Simulation summary

Q: What does DFT-r2SCAN give for CaCu2Ge2 in I4/mmm?
A: The volume of the conventional unit cell is 172.2 Å³ and the number of formula units Z is 2.